nickel ruthenium selenide (NiRuSe4) in P2_1/c by r2SCAN meta-GGA => axial strain ε_a (%) at a volume strain of 1% 0.36, axial strain ε_b (%) at a volume strain of 1% 0.32, Δc/c_0 in percent at a ΔV/V_0 of 1% 0.32
B1 Fe5 Si2 in I4/mcm by r2SCAN meta-GGA => axial strain ε_a (%) at a volume strain of 1% 0.30, Δc/c_0 in percent at a ΔV/V_0 of 1% 0.41
RuAl2 in Fddd by r2SCAN meta-GGA => axial strain ε_a (%) at a volume strain of 1% 0.33, axial strain ε_b (%) at a volume strain of 1% 0.39, Δc/c_0 in percent at a ΔV/V_0 of 1% 0.28
thortveitite-type Cu2As2O7 by r2SCAN meta-GGA => axial strain ε_a (%) at a volume strain of 1% 0.77, axial strain ε_b (%) at a volume strain of 1% 0.13, Δc/c_0 in percent at a ΔV/V_0 of 1% 0.33
iron chromium selenide (FeCr2Se4) in C2/m by r2SCAN meta-GGA => axial strain ε_a (%) at a volume strain of 1% 0.32, axial strain ε_b (%) at a volume strain of 1% 0.29, Δc/c_0 in percent at a ΔV/V_0 of 1% 0.31
Mg4 S1 Se2 Te1 in P-4m2 by r²SCAN+rVV10 => axial strain ε_a (%) at a volume strain of 1% 0.28, Δc/c_0 in percent at a ΔV/V_0 of 1% 0.44
O5 Se2 in P2_1/c by r²SCAN+rVV10 => axial strain ε_a (%) at a volume strain of 1% 0.53, axial strain ε_b (%) at a volume strain of 1% 0.20, Δc/c_0 in percent at a ΔV/V_0 of 1% 0.27
ZnSiSb2 in I-42d by r²SCAN+rVV10 => axial strain ε_a (%) at a volume strain of 1% 0.34, Δc/c_0 in percent at a ΔV/V_0 of 1% 0.32
platinum boride (Pt2B) in P6_3/mmc by r2SCAN meta-GGA => axial strain ε_a (%) at a volume strain of 1% 0.39, Δc/c_0 in percent at a ΔV/V_0 of 1% 0.22
potassium zinc bromide (K2ZnBr4) in P2_1 by r²SCAN+rVV10 => axial strain ε_a (%) at a volume strain of 1% 0.39, axial strain ε_b (%) at a volume strain of 1% 0.39, Δc/c_0 in percent at a ΔV/V_0 of 1% 0.19
yttrium molybdenum oxide (Y2Mo2O7) in I4_1/a by r²SCAN+U => axial strain ε_a (%) at a volume strain of 1% 0.33, Δc/c_0 in percent at a ΔV/V_0 of 1% 0.34
intermetallic CaMg2Rh in Pnma by r2SCAN meta-GGA => axial strain ε_a (%) at a volume strain of 1% 0.30, axial strain ε_b (%) at a volume strain of 1% 0.28, Δc/c_0 in percent at a ΔV/V_0 of 1% 0.43